We ran r2SCAN+U+rVV10 on CuAu2InO6 (C2/c) and found that its unit cell volume (Z = 4) is 507.2 Å³.
We ran r²SCAN on alpha-vanadium pentoxide (Pmmn) and found that its unit cell volume is 178.4 Å³, its number of formula units Z is 2 and its volume per atom is 12.74 Å³.
We ran HSE06 on Th3AsN3 (R-3) and found that its unit cell volume (hexagonal axes, 42 atoms) is 905.5 Å³.
When orthorhombic potassium magnesium chloride is calculated with r²SCAN, the unit cell volume (Z = 4) is 481.8 Å³.
When trigonal Ge1 Si5 (P3m1) is calculated with r²SCAN, the unit cell volume is 123.0 Å³ and the number of atoms in the cell is 6.
When orthorhombic Cu1 Fe2 Zr3 (Cmmm) is calculated with r²SCAN, the unit cell volume is 194.5 Å³ and the number of atoms in the cell is 12.
We ran GGA-PBEsol on B3P2Bi (P3m1) and found that its unit cell volume (Z = 2) is 170.5 Å³.
We ran WC on Cd2Mg2S3Se (Pmm2) and found that its unit cell volume is 195.7 Å³ and its number of formula units Z is 1.
We ran r²SCAN on tetragonal As1 La1 O1 Ta1 (P4/nmm) and found that its unit cell volume (Z = 2) is 155.8 Å³.
When orthorhombic Cu2 Mg3 Ni1 Y6 (Cmmm) is calculated with vdW-DF3-opt1, the unit cell volume (Z = 2) is 555.7 Å³.
When Na3Li2FeF8 (R-3m) is calculated with PBE+U, the unit cell volume (hexagonal axes, Z = 3) is 542.2 Å³.
When delta-TiH2 (Fm-3m) is calculated with r²SCAN, the unit cell volume is 85.73 Å³ and the number of atoms in the cell is 12.
When rhombohedral Hf2 N2 Zr1 (R-3m) is calculated with PET-MAD-S 1.6 (machine-learned potential), the unit cell volume (hexagonal axes) is 211.2 Å³ and the number of atoms in the cell is 15.
We ran vdW-DF on Ga2Se2Te (R-3m) and found that its unit cell volume (hexagonal axes, Z = 3) is 408.6 Å³.
We ran SCAN+rVV10 on tetragonal C3 Sn5 (I-42m) and found that its unit cell volume is 318.5 Å³ and its number of atoms in the cell is 16.
When monoclinic Ge3 Pb2 Si1 (Cm) is calculated with SOGGA, the unit cell volume is 326.3 Å³ and the number of formula units Z is 2.
We ran r2SCAN+U on triclinic Ag3 F6 Ni1 (P-1) and found that its unit cell volume (Z = 1) is 132.8 Å³.
When orthorhombic O8 Ta2 W1 (Cmm2) is calculated with r²SCAN, the unit cell volume (Z = 2) is 260.7 Å³ and the volume per atom is 11.85 Å³.
We ran r²SCAN on monoclinic F1 K6 O3 (P2_1/m) and found that its unit cell volume is 433.6 Å³ and its number of formula units Z is 2.
We ran r²SCAN on Li2NiSi (R-3m) and found that its unit cell volume (hexagonal axes, Z = 6) is 284.4 Å³ and its volume per atom is 11.85 Å³.
When orthorhombic ordered Sc2IrIn0.5Al0.5 (Pmmm) is calculated with PW91, the unit cell volume (8 atoms) is 153.0 Å³.
We ran r2SCAN+U on orthorhombic Cs1 Fe1 O2 (Pna2_1) and found that its unit cell volume is 953.3 Å³, its number of atoms in the cell is 48 and its volume per atom is 19.86 Å³.
We ran r²SCAN on tetragonal Ag1 Ge4 Pt3 Sr2 (P-4m2) and found that its unit cell volume is 200.6 Å³ and its number of atoms in the cell is 10.
We ran r2SCAN+rVV10 on MgCaScIn (F-43m) and found that its unit cell volume is 401.4 Å³, its number of formula units Z is 4 and its volume per atom is 25.09 Å³.